DFT results

r2SCAN meta-GGA predicts that HPd3Y in Pm-3m, no. 221 has a volume of the unit cell of 70.90 Å³, a number of formula units Z of 1 and a volume per atom of 14.18 Å³. r2SCAN meta-GGA gives C4MoZr3 in I4/mmm, no. 139 a volume of the unit cell of 196.2 Å³ and a number of formula units Z of 2. r2SCAN meta-GGA gives Ca2In6Rh in P-3m1, no. 164 a volume of the unit cell of 220.1 Å³ and a number of formula units Z of 1. DFT (PBE) gives magnesium selenide in P63mc, no. 186 a volume of the unit cell (Z = 10) of 538.7 Å³.